formula	symmetry	functional	remark	energy of formation [eV per atom]
Ga2BaGe2O8	P2_1/c	RPBE	-	-1.89
Nb3Li2O6H	P-6m2	r²SCAN	-	-2.42
Pd2V	Pnma	r²SCAN	-	-0.28
Ga3Co2Ca3	C2/m	r²SCAN	-	-0.27
GaAl3Ni4Mn4Nb4	P-43m	r²SCAN	-	-0.20
Hf2CoGe	P21/m	GGA-PBEsol	-	-0.62
CuNa2KBr4	Cmcm	r2SCAN+rVV10	-	-1.46
PdRu4Sc5	P4/mmm	r²SCAN	-	-0.68
Ca2CdAsBi	Cmc21	LDA	doubtful: it includes the strain energy of another functional's geometry	-0.86
Zn3Ir3Mg2	Amm2	GGA-PBEsol	-	-0.23
SrAsP2	C2/m	r²SCAN	-	-0.73
MgHf2H6	R-3m	r²SCAN	-	-0.49
C12H16O2	P-1	r2SCAN+rVV10	-	-0.19
Zr3Bi	P63/mmc	HSE06	-	-0.24
TiSnS3	P21/m	r2SCAN+rVV10	-	-1.03
C12H8FN3	P-1	r2SCAN+rVV10	-	-0.04
chalcopyrite AlAgS2	I-42d	r²SCAN	-	-0.91
AlInS2	I-42d	HSE06	doubtful: it includes the strain energy of another functional's geometry	-0.81
La2Pd4Sn3	Cmce	r²SCAN	-	-0.84
Cu2CdGeTe4	I-4	GGA-PBEsol	-	-0.12
CeBr2Cl6	C2/c	r2SCAN+rVV10	-	-1.27
Cd2Mg2Te3Se	C2	r2SCAN+rVV10	-	-0.84
Ga13C2	R-3m	r2SCAN+SOC	-	0.15
La3Al	Pm-3m	r²SCAN	-	-0.22
KGeON	Pca2_1	r²SCAN	-	-1.17
Al5NiY3	P-62m	HSE06	-	-0.65
Zr3Y	P4/mmm	vdW-DF-cx	-	0.09
Sn2CaSrO6	P4/mmm	HSE06	-	-2.23
HgCuLiSiS4	I-4	PET-OMat-S+D3(BJ) (machine-learned potential)	-	-0.72
CoYLa2Sr	P4/mmm	r²SCAN	-	0.05
Au4Sr2Ba3	C2/m	r²SCAN	-	-0.69
Ni6Ge2H	Fm-3m	r²SCAN	-	-0.23